* CsPaPo<sub>3</sub> in Pm-3m: r²SCAN non-SOC r2SCAN band gap 0.39 eV
* Ca<sub>7</sub>SBr<sub>12</sub> in R-3: r²SCAN non-SOC r2SCAN band gap 4.71 eV